DFT results

Hf₅ZrFe₄ [P4/mmm] by DFT (r2SCAN) → average volume per atom 16.9 Å^3/atom
Y₂ScIr₂ [C2/m] by DFT (r2SCAN) → C44 39.9 GPa, C55 37.9 GPa, C66 35.2 GPa, C15 4.3 GPa, C25 -6.1 GPa, C35 -5.3 GPa
CsKZnPH [Cmc2₁] by r²SCAN+rVV10 → calculated smallest direct gap 1.17 eV
CaBiO2(NO3) [Imm2] by r²SCAN+rVV10 → me* along b 0.85 m₀, electron effective mass along c 0.99 m₀, me*[100] 1.9 m₀
F-43m InP(110) on P4/nmm LaCuOS(102) by r²SCAN+rVV10 with HSE06 band edges → band offset VBM(InP) − VBM(LaCuOS) 0.11 eV, band offset CBM(InP) − CBM(LaCuOS) -1.37 eV
2H-LiNbS₂ [P6₃/mmc], free carriers (electrons) by HSE06+SOC → maximum PF/τ at 300 K 18 ×10¹⁰ W/(m K² s), maximum PF/τ at 600 K 54 ×10¹⁰ W/(m K² s), maximum PF/τ at 900 K 88 ×10¹⁰ W/(m K² s)
Co₆BGa₂ [P6̄2m] by DFT (r2SCAN) → calculated band-gap energy 0.00 eV
Zn₂NiMn₃O₈ [C2/m] by r²SCAN+U → shear modulus G 68.1 GPa, elastic modulus (E) 182 GPa, Poisson's ratio 0.33, density 5.47 g/cm3, bulk modulus B 180 GPa, universal elastic anisotropy (AU) 0.66
Co₂AgPd [P2₁/m] by EAM (force field) → bulk modulus 165 GPa
Pt(111) on Ga2O3(100) (β-gallia structure) by r²SCAN+rVV10 (remark: this method failed a lab check: a work of adhesion's change between two substrates) → interfacial work of separation 0.83 J/m2, effective work of adhesion min(W_sep, 2γ_metal) 0.83 J/m2, Young's contact angle 127 degrees
Zr₂Ag₃ [P4/nmm] by DFT (r2SCAN) → CIELAB lightness L* 78, color coordinate a* 1, CIELAB b* (+ yellow, − blue) -2, C* (CIELAB color) 2
Ca4Nb4SnGe3 [Amm2] by HISS → density of states within about 0.4 eV of the Fermi energy 0.454 states/eV per atom
PtSc₆Se₅ [C2/m] by DFT (r2SCAN) → C44 58.6 GPa, C55 57.1 GPa, C66 49.5 GPa, C15 -13.5 GPa, C25 11.4 GPa, C35 -2.2 GPa
ZrAsH [P6̄m2] by DFT (r2SCAN) → solar-weighted absorptance of an optically thick sample 54 %, VLT (10 nm film) 17 %, hyperbolic bandwidth 0.00 eV, average imaginary part of the interband relative permittivity (800–2500 nm) 6.6
Sn3TeSe2 [Pnma] by hybrid DFT (HSE06) → calculated smallest direct gap 0.85 eV
Ti₂AlN MAX phase, point defect Mo_Al, substituted fraction x = 1/8 by DFT (r2SCAN) → a 2.971 Å, unit cell dimension c 13.66 Å, average distance from the dopant site to its 12 nearest neighbors 2.898 Å, relative change in volume per atom -0.110 %
ZrVCu₂Ge₄ [P4mm] by DFT (r2SCAN) → average volume per atom 15.2 Å^3/atom
ScHf₂Pd₃ [P4/mmm] by DFT (r2SCAN) → interband ε2 at 0.5 eV 67, interband ε2 at 0.75 eV 31, interband ε2 at 1 eV 19, interband ε2 at 1.25 eV 12, interband ε2 at 1.5 eV 10, interband ε2 at 2 eV 6.7
Ag₅Cu₃ [I4mm] by DFT (r2SCAN) → density of states within about 0.2 eV of the Fermi energy 0.248 states/eV per atom
In₃GaSb₄ [R3̄m] by HISS → density of states within about 0.2 eV of the Fermi energy 0.498 states/eV per atom
Fe₂CoGe (011) [Pmmn] by DFT (r2SCAN) → surface energy σ 1.66 J/m2
Fr2ThF7 [C2/c] by DFT (r2SCAN) → spin splitting between the valence band edges 0.04 eV, E_CBM(opposite spin) − E_CBM 6.54 eV
Ba₄Zn₂In [R3̄m] by DFT (r2SCAN) → C11 29.7 GPa, C12 12.5 GPa, C13 7.0 GPa, C33 32.5 GPa, C44 10.3 GPa, C14 -0.4 GPa
I-42d ZnSnSb2(110) on F-43m AgI(110) by r²SCAN+rVV10 (remark: not checked against measurements) → band offset VBM(ZnSnSb₂) − VBM(AgI) 0.88 eV, band offset CBM(ZnSnSb₂) − CBM(AgI) -0.62 eV